Simulation summary

According to r2SCAN+U, K2UBr4F2 (C2/m) has a hole effective mass along the b axis of 2.5 m0, a hole effective mass along a direction 29° from [101] of 4.0 m0 and a hole effective mass along a direction 10° from [10−1] of 7.7 m0.

According to PET-OMat-S (machine-learned potential), Y$_4$ZrTa$_3$As$_4$ (C2/m, #12) has a bulk modulus B of 106 GPa.

At the r2SCAN meta-GGA level, Si$_2$BP (I-42d, #122) shows a hydrostatic pressure coefficient of the energy gap of -15.2 meV/GPa, a calculated hydrostatic deformation potential of the gap (dE_g/dlnV) of 1.91 eV, a calculated direct-gap volume deformation potential a$_V$ of 1.91 eV and an incompressibility K of 126 GPa.

At the r2SCAN meta-GGA level, the (1 0 0) facet of dreyerite (bismuth vanadium tetraoxide) (O-terminated, with BiVO$_2$ beneath, from the bulk band edges) shows an E$_{vac}$ − E$_{VBM}$ of 7.65 eV.

At the r2SCAN+DMFT at 600 K level, V$_2$Si$_2$O$_7$ (P-1, #2) (double counting: following, bands: r2scan, kelvin: 600) shows a magnetic-ion share of the DMFT DOS at the gap edge where that share is smaller (0 if gapless or if a wide band sets the gap) of 89 %.

At the r2SCAN+rVV10 with HSE06 band edges level, GeSe monolayer supported on NbSe$_2$ (remark: this method failed a lab check: a barrier's change between two contacts, against spectra) shows an electron Schottky barrier of 1.80 eV and a hole Schottky barrier of 0.0653 eV.

At the r2SCAN+rVV10 level, K2InGaSn4 (Cc) shows a formation energy of -0.27 eV/atom.

According to r2SCAN0, SrZrO3 (Pnma) has a formation energy of -3.64 eV/atom. Experimentally, SrZrO3 (Pnma) has a formation enthalpy of -422.6 kcal/mol (298 K).

According to r2SCAN+rVV10, Li$_7$MgTe$_2$ (R3m, #160) has a ratio of the two largest principal plasma energies (smaller/larger) of 1, a solar absorptance of a flat surface of 57 %, a visible light transmission (VLT) at 10 nm film thickness of 59 %, a −ε′/ε″ (633 nm) of 0.00, a spectral reflectance at 633 nm of 32 % and an absolute reflectance anisotropy between polarizations at 633 nm of 7 points.

At the DFT-LDA level, Li2LuO6Br (R-3) (at 8 GPa) shows a relative permittivity ε$_r$ (electronic contribution, averaged over directions) of 4.496, a directionally averaged long-wavelength refractive index of 2.120 and an optical anisotropy Δn (n$_e$ − n$_o$) of 0.073.

According to r2SCAN meta-GGA, LiAlCl$_4$ (lithium aluminium chloride) (P2$_1$/c, #14) has a ΔE(VB1–VB2) of 0.00 eV.

According to r2SCAN meta-GGA, Pt2Te (P63/mmc) has a spectral extent of optical hyperbolicity of 0.00 eV and a mean ε2 over 800–2500 nm (interband only, no Drude term) of 37.